When Na2AcBiSe4 (space group P2/m) is calculated with HSE06, the unit-cell volume (8 atoms) is 230.4 Å³. When cubic pyrochlore scandium pyrogermanate is calculated with r2SCAN, the unit-cell volume (88 atoms) is 887.0 Å³.